Computed values

Calculations on TaMnP (space group Pnma, no. 62) with DFT (r2SCAN) yield an isochoric heat capacity (50 K) of 13.2 J/(mol K), an isochoric heat capacity (100 K) of 34.5 J/(mol K), an isochoric heat capacity (200 K) of 57.6 J/(mol K), an isochoric heat capacity (298 K) of 65.7 J/(mol K), an isochoric heat capacity (600 K) of 72.3 J/(mol K) and an isochoric heat capacity (1000 K) of 73.8 J/(mol K). Calculations on ScTi₆Ge₄ (space group R3̄m, no. 166) with DFT (r2SCAN) yield an energy above hull of 122 meV/atom, a cohesive energy of 4.97 eV/atom, a states at Fermi level of 0.72 per eV per atom, an unenhanced Sommerfeld coefficient of 18.8 mJ/(mol K²) and a density of 5.55 g/cm³. Calculations on NaRuO3 (space group P21/m) with PBEsol+DMFT yield an electronic heat capacity coefficient γ of 17.380 mJ/(mol K²). Calculations on PdPt₂Se₄ (space group Fd3̄m, no. 227) with DFT (r2SCAN) yield an energy above hull of 21 meV/atom, a cohesive energy of 4.05 eV/atom, a states at Fermi level of 0.18 per eV per atom, an unenhanced Sommerfeld coefficient of 2.94 mJ/(mol K²), a density of 9.18 g/cm³ and a formation energy with spin-orbit coupling of -0.391 eV/atom. With PBEsol+DMFT, we obtain for Y₅CoAg₄ (space group P4/mmm, no. 123) an electronic heat capacity coefficient γ of 31.39 mJ/(mol K²). Calculations on Ba₁₂Rh₂Ag₅ (space group C2/m, no. 12) with DFT (r2SCAN) yield an energy above hull of 44 meV/atom, a cohesive energy of 2.81 eV/atom, a states at Fermi level of 0.65 per eV per atom, an unenhanced Sommerfeld coefficient of 29.1 mJ/(mol K²) and a density of 4.71 g/cm³. With r²SCAN+rVV10, we obtain for a-Si-Zr-O-N (cation ratio Si:Zr = 88:12, N/(N+O) = 0.78) (remark: a learned potential made the glass) a vibrational entropy at 300 K of 1.38 k_B per atom and a zero-point energy of 105 meV/atom. Calculations on In₃AsSe₃ (space group Pmn2₁, no. 31) with r²SCAN+rVV10 yield an isochoric heat capacity (50 K) of 72.8 J/(mol K), an isochoric heat capacity (100 K) of 123.9 J/(mol K), an isochoric heat capacity (200 K) of 158.2 J/(mol K), an isochoric heat capacity (298 K) of 166.6 J/(mol K), an isochoric heat capacity (600 K) of 172.9 J/(mol K) and an isochoric heat capacity (1000 K) of 173.6 J/(mol K).